First-principles data

r²SCAN+U run on CoAl2TiO6 (P63mc) finished: unit cell volume (Z = 6) = 602.4 Å³